Simulation summary

Calculations on CaAl2SiN4 (space group Pmn21, orthorhombic) with r2SCAN yield a ⟨q_Bader⟩(Ca) of 1.48 e, a ⟨q_Bader⟩(Al) of 2.47 e, a ⟨q_Bader⟩(Si) of 3.15 e and a ⟨q_Bader⟩(N) of -2.39 e. With r2SCAN, we obtain for NaRa4Sb3O12 (space group Im-3m, cubic) an energy above the hull (EAH) of 0.0 meV/atom, a crystal binding energy relative to isolated atoms of 4.72 eV per atom, a volumetric mass density of 8.25 g/cm^3 and a ΔE_f with SOC of -2.280 eV per atom. With r²SCAN+U, we obtain for BaCr2Nb2O11 (space group C2, monoclinic) an energy above the hull (EAH) of 96 meV/atom and a volumetric mass density of 4.06 g/cm^3. Calculations on a sulfur interstitial in Mg6SeS5 (space group C2/m, monoclinic) (in the growth that favours it most) with r²SCAN with HSE06 band edges (remark: further charges may be stable) yield a formation energy (charge 0, Fermi level at VBM) of 2.55 eV and a formation energy (charge -2, Fermi level at VBM) of 9.71 eV. With Boltzmann equation in r²SCAN+rVV10, with Cd's mass set to 65.4, we obtain for Mg2CdZn2Se5 (space group Imm2, orthorhombic) (temperature: 300, mass of: Cd, mass: 65.4) a r2SCAN Boltzmann-transport lattice thermal conductivity κ_lat at room temperature, averaged over x, y and z, with the mass of one element artificially changed of 8.27 W/m-K, a largest eigenvalue of κ_lat (r2SCAN, phonon BTE, T = 300 K, one element's mass altered) of 9.83 W/m-K, a lowest directional κ_L at room temperature (r2SCAN, phonon BTE, mass of one element altered) of 6.66 W/m-K, a ratio of maximum to minimum directional lattice thermal conductivity at room temperature from the Boltzmann transport equation with r2SCAN and an altered atomic mass for one element of 1.48, an isotopically pure average lattice thermal conductivity at room temperature (r2SCAN, BTE, one element's mass changed) of 8.54 W/m-K and a mean phonon Γ/ω at room temperature (r2SCAN BTE, atomic mass of one species altered) of 1.08 %. Calculations on TiMnGa (space group P63/mmc, hexagonal) with r2SCAN yield a ΔH_f of -0.43 eV per atom. Calculations on MgZr3 (space group I4/mmm, tetragonal) (-1.5% biaxial strain in the (001) plane) with r2SCAN yield a lowest zone-centre optic mode frequency (negative when imaginary) of 98.73 1/cm. Calculations on TiCoPtZn (space group F-43m, cubic) with PET-OMat-S (machine-learned potential) (remark: not the ground state) yield a Hill-averaged shear modulus G_H of 39.17 GPa, an E_VRH of 109.2 GPa, a c11 of 184.2 GPa, a c12 of 166.8 GPa, a c44 of 93.07 GPa and a Poisson's ratio (Hill) of 0.395.